{"compound": "KTiTe2", "space_group": "#160", "system": "in the unit cell of KZrTe2", "method": "PBEsol+DMFT", "γ [mJ/(mol K²)]": 27.460}
{"compound": "CuAl2-type FeGe2", "system": "uniaxially strained by -1.5% along [001]", "method": "PBEsol+DMFT", "γ [mJ/(mol K²)]": 33.06}